Calculated properties

Compound  Space group  Theory  Result
ZrAuInGa  Pmmm, #47  DFT (r2SCAN)  elastic stiffness constant C44 49.5 GPa; elastic stiffness constant C55 56.1 GPa; elastic stiffness constant C66 67.3 GPa
TiCoNiZn  F-43m, #216  DFT (r2SCAN)  elastic stiffness constant C11 239 GPa; elastic stiffness constant C12 136 GPa; elastic stiffness constant C44 118 GPa
Ta6Mo5Co  Immm, #71  DFT (r2SCAN)  elastic stiffness constant C11 364 GPa; elastic stiffness constant C12 146 GPa; elastic stiffness constant C13 191 GPa; elastic stiffness constant C22 404 GPa; elastic stiffness constant C23 144 GPa; elastic stiffness constant C33 359 GPa
SnIrSe4  C2/m, #12  r²SCAN+rVV10  elastic stiffness constant C11 54.0 GPa; elastic stiffness constant C12 27.2 GPa; elastic stiffness constant C13 20.9 GPa; elastic stiffness constant C22 118 GPa; elastic stiffness constant C23 43.3 GPa; elastic stiffness constant C33 135 GPa
NaNi(SO4)F·2H2O  P21/m, #11  r²SCAN+U  elastic stiffness constant C46 -9.5 GPa
MgCd4S5  I-4, #82  r²SCAN+rVV10  elastic stiffness constant C16 8.0 GPa
C14H20Cl4N2O4U  P-1, #2  r²SCAN+rVV10  elastic stiffness constant C11 25.6 GPa; elastic stiffness constant C12 13.9 GPa; elastic stiffness constant C13 10.7 GPa; elastic stiffness constant C22 21.7 GPa; elastic stiffness constant C23 11.5 GPa; elastic stiffness constant C33 22.9 GPa
Bi3W2SbO12  P1, #1  DFT (r2SCAN)  elastic stiffness constant C45 -0.5 GPa; elastic stiffness constant C46 -2.5 GPa; elastic stiffness constant C56 -2.6 GPa